First-principles data

| Crystal | Symmetry | Functional | Result |
|---|---|---|---|
| Sr2CaPt4Ga3 | P-4m2 | r²SCAN | ⟨q_Bader⟩(Sr) 1.43 e; ⟨q_Bader⟩(Ca) 1.30 e; ⟨q_Bader⟩(Pt) -1.28 e; ⟨q_Bader⟩(Ga) 0.32 e |
| Ba2Pt4AgSn3 | P-4m2 | r²SCAN | ⟨q_Bader⟩(Ba) 1.34 e; ⟨q_Bader⟩(Pt) -1.07 e; ⟨q_Bader⟩(Ag) -0.02 e; ⟨q_Bader⟩(Sn) 0.55 e |